Zn3Hf2Si in #69 by HISS => unit cell volume (Z = 8) 777.9 Å³